DFT results

Task: estimate the r2SCAN result for Sr2Pd4InGa3 in P-4m2 (remark: metallic, and in good metals electrons carry most of the heat).
Answer: bulk over shear modulus 4.16, longitudinal sound speed 3.87 km/s, transverse sound speed 1.65 km/s, mean sound speed 1.87 km/s, Debye temperature 202 K and minimum lattice thermal conductivity 0.53 W/(m K)

Task: estimate the r2SCAN+rVV10 result for YTeSe in Immm.
Answer: interband ε2 (3 eV) 3.7 and interband ε2 (5 eV) 9.2

Q: What does PET-OMat-S (machine-learned potential) give for Cs2BiSbTe4 in Pm (2 + 2 superlattice)?
A: The formation energy is -0.58 eV per atom.

Q: What does AMSET without the carriers' screening of phonons (r2SCAN's bands fitted to HSE06's, with spin-orbit coupling) give for In<sub>2</sub>Te<sub>2</sub>S in R3m (temperature: 600, bands: hse06, carriers: holes, doping: 19)?
A: The Seebeck coefficient with 10¹⁹ holes per cm³ at 600 K by AMSET is 317 μV/K, the peak power factor with holes at 600 K by AMSET is 4.0 μW/(cm K²), the peak power factor with holes at 600 K by AMSET along the best axis is 6.0 μW/(cm K²), the ratio of the best axis's peak power factor with holes at 600 K by AMSET to the worst axis's at that doping is 89.7 and the peak figure of merit with holes at 600 K for an assumed lattice is 0.22.

Task: estimate the PBEsol result for MgCo2Pb in P4/mmm.
Answer: bulk modulus 128 GPa

Task: estimate the r2SCAN+rVV10 result for NiGa2Se4 in P-3m1 (at 600 K).
Answer: lattice thermal conductivity 4.8 W/(m K), isotopically pure lattice thermal conductivity 4.9 W/(m K), lattice thermal conductivity in 100 nm grains 3.4 W/(m K), lattice thermal diffusivity 2.7 mm²/s, isochoric heat capacity 1.81 MJ/(m³ K) and heat capacity weighted anharmonic linewidth percent of frequency 2.2

Q: What does r2SCAN give for Mg<sub>2</sub>TaN<sub>3</sub> in C2/c?
A: The volume is 12.2 Å³ per atom.

Task: estimate the r2SCAN result for Ti<sub>4</sub>InC<sub>2</sub>Sb in P-6m2.
Answer: field gradient Vzz (In) -24.4 ×10²¹ V/m², field gradient's asymmetry (In) 0.00, quadrupole coupling size (In) 456 MHz, highest NQR line (In) 75.9 MHz, field gradient Vzz (C) 0.16 ×10²¹ V/m² and field gradient's asymmetry (C) 0.00

Q: What does r2SCAN+rVV10 give for YSbAs<sub>2</sub> in Pm?
A: The states at Fermi level with spin-orbit coupling is 0.04 per eV per atom.

Task: estimate the r2SCAN result for the (40-1) surface of NiCr2Se4 in C2/m (ending in Se over Cr, Se and Ni).
Answer: tensile surface stress averaged over directions 1.3 N/m

Q: What does r2SCAN+rVV10 with HSE06 band edges give for I4/mcm CuAl2(110) on Pnnm In4Se3(010) (remark: this method failed a lab check: a barrier's change between two metals on one substrate)?
A: The electron barrier is 0.326 eV and the hole barrier is 0.298 eV.

Task: estimate the optB86b-vdW result for LaSbOSe<sub>2</sub> in P4/nmm.
Answer: density 6.01 g/cm³ and energy above competing phases -9 meV/atom